1. LuNaTe2 (R-3m): HSE06 theoretical energy gap 1.96 eV
2. AgBiMg, (110) slab, ~12 Å thick: PBEsol theoretical energy gap 0.00 eV
3. Ca4FeO5 (I4/m), (001) surface, 9.4 Å film: HSE06 theoretical energy gap 2.33 eV
4. Bi2La2O4SSe (Pm): r2SCAN theoretical energy gap 2.81 eV
5. Bi2F10K2Tl (Pmmm): r2SCAN theoretical energy gap 1.90 eV
6. K3Cr2P3S12 (P21/c), on the r2SCAN+rVV10 structure: HSE06 theoretical energy gap 3.12 eV
7. B2CaH8O8 (P-1): HSE06 theoretical energy gap 7.74 eV
8. Cu2I4Mn (P-42m): HSE06 theoretical energy gap 3.25 eV
9. Fe7Ni (R-3m): PBEsol+DMFT theoretical energy gap 0.00 eV
10. CsRb2Se4Ta (I-42m): GW (G0W0@PBEsol) theoretical energy gap 3.70 eV
11. AgMgF6 (P-1): r2SCAN theoretical energy gap 0.64 eV
12. In2O8PaTa (Cmmm): HSE06 theoretical energy gap 4.58 eV